{"formula": "Cmcm SnSe(010) on I4mm Pb2ZrTiO6(110) [perovskite (100)]", "xc": "r²SCAN+rVV10", "work of separation [J/m²]": 0.92, "shortest distance across [Å]": 2.85, "interface dipole [eV]": 0.34}
{"formula": "lithium hexafluoroantimonate (LiSbF₆)", "sg": "R3̄, rhombohedral", "case": "T = 300 K", "xc": "DFT (r2SCAN)", "frequency below which heat is carried in 100 nm grains (50%) [cm-1]": 53, "frequency below which heat is carried in 100 nm grains (90%) [cm-1]": 204}
{"formula": "tantalum beryllium silicide Ta₃Be₂Si", "sg": "Pnma, orthorhombic", "case": "(120) slab", "xc": "DFT (r2SCAN)", "surface energy [J/m2]": 3.04}
{"formula": "titanium aluminum tin nitride Ti₄AlSnN₂", "sg": "P6̄m2, hexagonal", "xc": "DFT (r2SCAN)", "permittivity at 633 nm (ε1)": 4.8, "permittivity at 633 nm (ε2)": 21}
{"formula": "Se1 Te2", "sg": "P3̄m1, trigonal", "xc": "HSE06+D3(BJ)", "remark": "doubtful: it includes the strain energy of another functional's geometry", "energy of formation [eV/atom]": 0.10}
{"formula": "CaMn2Si2", "sg": "I4/mmm", "xc": "DFT (r2SCAN)", "reflectance (450 nm) [%]": 45, "reflectance (550 nm) [%]": 56, "reflectance (633 nm) [%]": 52, "reflectance (650 nm) [%]": 50}
{"formula": "thulium rhodium carbide TmRh₃C", "sg": "Pm3̄m, cubic", "case": "holes", "xc": "hybrid DFT (HSE06)", "Seebeck coefficient at 300 K (doping 1e+18 per cm³) [μV/K]": -6, "Seebeck coefficient at 300 K (doping 1e+19 per cm³) [μV/K]": -6, "Seebeck coefficient at 300 K (doping 1e+20 per cm³) [μV/K]": -5, "Seebeck coefficient at 300 K (doping 1e+21 per cm³) [μV/K]": 38}
{"formula": "intermetallic Y₂MgAl₂", "sg": "Cmmm, orthorhombic", "xc": "DFT (r2SCAN)", "elastic constant (C44) [GPa]": 39.1, "elastic constant (C55) [GPa]": 74.4, "elastic constant (C66) [GPa]": 57.4}
{"formula": "SbO2", "sg": "Pna21", "xc": "DFT (r2SCAN)", "gap slope with pressure [meV/GPa]": 40.7, "calculated gap slope with log volume [eV]": -4.33, "calculated least direct gap slope with log volume [eV]": -4.53, "hydrostatic bulk modulus [GPa]": 107, "experiment": "bulk modulus 143 GPa (α)"}
{"formula": "Fd-3m Ge(100) on I-42d ZnSiAs2(100), fit 3", "xc": "r²SCAN+rVV10", "remark": "this method missed its lab check", "valence offset (film less substrate) [eV]": 0.80, "conduction offset (film less substrate) [eV]": -0.16}
{"formula": "Co4Al3Si", "sg": "P4/mmm", "case": "(110) surface, ending in Co4Al3Si over Co4Al3Si", "xc": "DFT (r2SCAN)", "surface energy [J/m2]": 2.12}
{"formula": "orthorhombic calcium zirconate", "xc": "HSEsol", "calculated least direct gap [eV]": 5.67}
{"formula": "amorphous Se₇₁Ga₁₇As₇Sn₅", "xc": "DFT (r2SCAN)", "remark": "a learned potential made the glass", "static dielectric constant": 12.713}
{"formula": "potassium titanium chloride K₃TiCl₇", "sg": "Cm, monoclinic", "xc": "hybrid DFT (HSE06)", "calculated least direct gap [eV]": 3.19, "calculated band gap with spin-orbit coupling [eV]": 3.17}
{"formula": "manganese chromate (MnCrO₄)", "sg": "Cmcm, orthorhombic", "xc": "hybrid DFT (HSE06)", "sizes of the largest moments within atomic spheres (Mn) [μB]": 4.09, "sizes of the largest moments within atomic spheres (Cr) [μB]": 0.28}
{"formula": "C₁₇H₁₇N₃O₂", "sg": "Pc, monoclinic", "xc": "r²SCAN+rVV10", "nearest neighbours (H–N) [Å]": 1.01, "nearest neighbours (C–H) [Å]": 1.08, "nearest neighbours (C–O) [Å]": 1.24, "nearest neighbours (C–N) [Å]": 1.34, "nearest neighbours (C–C) [Å]": 1.38}